DFT results

At the r2SCAN meta-GGA level, Y2Ta4Co3C3 [C2/c, monoclinic] shows a hull distance of 57 meV/atom, a cohesive energy Ec of 6.85 eV per atom, a DOS at EF of 0.42 per eV per atom, a γ_band of 11.8 mJ/(mol K²), a ρ_calc of 10.63 g cm⁻³ and a formation energy E_f calculated with spin–orbit coupling (SOC) of -0.432 eV per atom.